Computed values

[r2SCAN] Yb2OsB6 [Pbam]: energy above the convex hull = 0.0 meV atom⁻¹, cohesive energy of the solid = 6.11 eV per atom, N(E_F) = 0.78 per eV per atom, band-structure Sommerfeld coefficient γ_band = 16.47 mJ/(mol K²), density ρ = 10.71 g/cc, E_form (SOC) = -0.653 eV per atom
[r2SCAN] La5PtGe2 [Pbam]: energy above the convex hull = 12 meV atom⁻¹, cohesive energy of the solid = 5.04 eV per atom, N(E_F) = 0.62 per eV per atom, band-structure Sommerfeld coefficient γ_band = 11.68 mJ/(mol K²), density ρ = 7.22 g/cc, E_form (SOC) = -0.904 eV per atom
[r2SCAN] BaCaAu2In [I-4m2]: energy above the convex hull = 57 meV atom⁻¹, cohesive energy of the solid = 3.40 eV per atom, N(E_F) = 0.55 per eV per atom, band-structure Sommerfeld coefficient γ_band = 6.50 mJ/(mol K²), density ρ = 8.12 g/cc, E_form (SOC) = -0.734 eV per atom
[PBEsol+DMFT] NbSnPtS6 [P3m1]: electronic specific-heat coefficient γ = 7.560 mJ/(mol K²)